{"compound": "Co3 S5 Ti1", "space_group": "P3̄m1, No. 164", "method": "r²SCAN+rVV10", "magnetic moment [μB per formula unit]": 0.00}
{"compound": "Mn3 O12 Se4", "space_group": "P1̄, No. 2", "method": "r²SCAN+U+rVV10", "remark": "the magnetic order is undecided", "magnetic moment [μB per formula unit]": 13.00}
{"compound": "Ga1 Sn1 Sr1", "space_group": "P6₃/mmc, No. 194", "method": "GGA-PBE", "magnetic moment [μB per formula unit]": 0.00}
{"compound": "Cu2 O4 Zn1", "space_group": "I4₁/a, No. 88", "method": "r²SCAN+U", "magnetic moment [μB per formula unit]": 0.00}
{"compound": "N4 Tb5 Y1", "space_group": "P3̄m1, No. 164", "method": "r²SCAN", "remark": "4f moments left out; the magnetic order is undecided", "magnetic moment [μB per formula unit]": 0.00}
{"compound": "Fe1 Mo20 Si42", "space_group": "Immm, No. 71", "method": "r²SCAN", "remark": "the magnetic order is undecided", "magnetic moment [μB per formula unit]": 1.60}
{"compound": "TlVO2(SeO3)", "space_group": "Pna21", "method": "r²SCAN", "magnetic moment [μB per formula unit]": 0.00}
{"compound": "C1 S1 Ta2", "space_group": "P6₃/mmc, No. 194", "method": "r²SCAN", "magnetic moment [μB per formula unit]": 0.00}
{"compound": "Bi1 Co2 O6 Rb1", "space_group": "C2/m, No. 12", "method": "r²SCAN+rVV10", "magnetic moment [μB per formula unit]": 0.00}
{"compound": "elpasolite Cs₂NaLuBr₆", "space_group": "Fm3̄m, No. 225", "method": "r²SCAN", "magnetic moment [μB per formula unit]": 0.00}
{"compound": "Al4 Ga2 Rh1 Sr1", "space_group": "P4/mmm, No. 123", "method": "GGA-PBEsol", "magnetic moment [μB per formula unit]": 0.00}
{"compound": "Ag1 Ba2 Bi1 Te1", "space_group": "P6₃/mmc, No. 194", "method": "r²SCAN+rVV10", "magnetic moment [μB per formula unit]": 0.00}
{"compound": "Cs2FeH4", "space_group": "I4/mmm", "method": "LDA", "remark": "another spin order may be lower", "magnetic moment [μB per formula unit]": 2.00}
{"compound": "Ca2 Ga1 Ir3", "space_group": "P6₃/mmc, No. 194", "method": "r²SCAN", "magnetic moment [μB per formula unit]": 0.00}
{"compound": "Au3 In20 Mn1 Se32", "space_group": "Fmm2, No. 42", "method": "r²SCAN+rVV10", "remark": "the magnetic order is undecided", "magnetic moment [μB per formula unit]": 4.89}
{"compound": "Al1 O4 Rb1 Ti1", "space_group": "Pna2₁, No. 33", "method": "r²SCAN+rVV10", "magnetic moment [μB per formula unit]": 0.00}
{"compound": "Au1 La1 O1 Te1", "space_group": "P4/nmm, No. 129", "method": "r²SCAN+rVV10", "magnetic moment [μB per formula unit]": 0.00}
{"compound": "N2 Pm1 Sm1", "space_group": "R3̄m, No. 166", "method": "r²SCAN+rVV10", "remark": "4f moments left out", "magnetic moment [μB per formula unit]": 0.00}
{"compound": "ScGe3Nb10S20", "space_group": "C2/m", "method": "r²SCAN", "magnetic moment [μB per formula unit]": 0.00}
{"compound": "Cu4 Sc1 Ti1", "space_group": "P4/mmm, No. 123", "method": "r²SCAN", "remark": "other calculations of this phase find no net moment", "magnetic moment [μB per formula unit]": 0.52}
{"compound": "Mo2 Nb1 S8 V1", "space_group": "P6̄m2, No. 187", "method": "PBE+D3(BJ)", "remark": "another spin order may be lower", "magnetic moment [μB per formula unit]": 0.81}
{"compound": "ditantalum boride", "space_group": "I4/m, No. 87", "method": "r²SCAN", "magnetic moment [μB per formula unit]": 0.00}
{"compound": "Cu1 Hg2 Se3", "space_group": "Cc, No. 9", "method": "r²SCAN", "magnetic moment [μB per formula unit]": 0.00}
{"compound": "MnNi6As", "space_group": "Fm-3m", "method": "r²SCAN", "magnetic moment [μB per formula unit]": 6.89}